Simulation summary

Li$_2$CuO$_2$ [Immm] / r²SCAN / convex hull distance ΔE$_{hull}$: 0.0 meV/atom / atomisation energy per atom: 4.10 eV per atom / ρ$_{calc}$: 3.75 g/cc [experimental value: density 3.68 g/cm³ (single crystal, X-ray diffraction)]
C32H32Br2N4Pd [P-1] / r2SCAN+rVV10 / convex hull distance ΔE$_{hull}$: 159 meV/atom / atomisation energy per atom: 4.97 eV per atom / ρ$_{calc}$: 1.67 g/cc